According to lab measurements, NpO2 (fluorite type, Fm-3m, 12 atoms per cell) has a volume of the unit cell of 160.5 Å³.